DFT results

* Sc3Ge2 (space group Pnma): r²SCAN unit cell volume (20 atoms) 425.6 Å³
* HgIn2Se4 (space group I-4): PBE0 unit cell volume 412.6 Å³, number of atoms in the cell 14